First-principles data

Li4Pm2TlIn [P4/mmm]; r2SCAN+rVV10; incompressibility: 46 GPa
V5Al3 [C2/m]; r2SCAN+SOC; electronic DOS in a window of about ±0.4 eV centered on the Fermi energy: 0.809 states/eV per atom
Y5Ir2Ge [I4/mcm]; r2SCAN; bare intraband plasma frequency ħω_p: 2.41 eV; position of the lowest plasmon resonance: 13.48 eV; opaque-surface solar absorptance α_sol: 46 %; visible light transmission (VLT) through a 10 nm film: 25 %; spectral width of the hyperbolic regime: 0.00 eV; mean imaginary part of the interband dielectric function from 800 to 2500 nm: 33
LuWO4 [P2/c], rhenium substitutional on tungsten (Re_{W}), 1 in every 4 substituted; vdW-DF-cx; electronic DOS in a window of about ±0.4 eV centered on the Fermi energy: 0.310 states/eV per atom; spin polarization near the Fermi level: -26.22 %; total spin moment ms of the cell: 0.959 μ_B; largest atomic spin magnetic moment: 2.013 μ_B
EuRu2P2 [I4/mmm]; r2SCAN; average QTAIM charge of Eu: 1.42 e; average QTAIM charge of Ru: -0.18 e; average QTAIM charge of P: -0.53 e
SmAsTe [Pnma]; r2SCAN+rVV10; occupation n_5d per Sm atom: 2.1; occupation n_4s per As atom: 1.7; normalized first moment of the occupied As 4s projected density of states about the VBM: -10.70 eV; occupation n_4p per As atom: 3.4; normalized first moment of the occupied As 4p projected density of states about the VBM: -2.97 eV; occupation n_5s per Te atom: 1.7
Pd2Ga2Ge [P-3m1]; HSE06; volume per atom: 17 Å³/atom
Ni3Au2AgGe2 [Amm2]; PET-OMat-S (machine-learned potential) (remark: without LO-TO splitting); highest optical phonon frequency at Γ: 253 1/cm
Mn4AuSiC2 [P-6m2]; r2SCAN; D(EF): 0.35 per eV per atom
Mg2Ni2In [Immm]; r2SCAN; ε1 at 633 nm: -2.8; imaginary dielectric function ε2(633 nm): 15
VSbS4 [C2/m], neutral V vacancy, V-rich; r2SCAN+rVV10; ΔEf without atomic relaxation: 6.78 eV; total moment difference (final − initial): 1 μ_B
Ag3AlGe2 [Pmma]; r2SCAN; volume per atom: 19 Å³/atom
Cs2NbOCl5 [I4mm]; r2SCAN+rVV10; DOS effective mass md* of the conduction band: 2.8 mₑ; conduction band effective density of states Nc at 300 K: 1.2e+20 cm^-3; energy of the next conduction band above the lowest one: 1.48 eV; effective mass of a hole (m*h): 3.1 mₑ; valence-band density-of-states effective mass: 4.7 mₑ; 300 K effective density of valence-band states NV: 2.5e+20 cm^-3
TlCoIrCl6 [C2]; r2SCAN+U+rVV10 shifted to the HSE06 gap; real part of the refractive index for E ∥ a at 589 nm: 2.03; b-axis refractive index at 589 nm: 2.03; refractive index at 589 nm for light polarized along c: 2.04
La2CuAu3Sn4 [P-4m2]; LDA (remark: doubtful: it includes the strain energy of another functional's geometry); enthalpy of formation: -0.6 eV per atom
Ag2(NH3)(N5)2 [P21/c]; r2SCAN; occupation n_4d per Ag atom: 9.8; normalized first moment of the occupied Ag 4d projected density of states about the VBM: -2.05 eV; occupation n_2p per N atom: 2.8; normalized first moment of the occupied N 2p projected density of states about the VBM: -4.64 eV; occupation n_1s per H atom: 0.4; normalized first moment of the occupied H 1s projected density of states about the VBM: -7.38 eV